Calculated properties

With r²SCAN with HSE06 band edges, we obtain for a substitutional vanadium impurity at the tantalum site in ferroelectric strontium bismuth tantalate (in the growth limit that most favours this defect) (remark: further charges may be stable) a formation energy with Fermi level at valence band top (charge -1) of 3.38 eV and a formation energy with Fermi level at valence band top (charge -2) of 6.57 eV.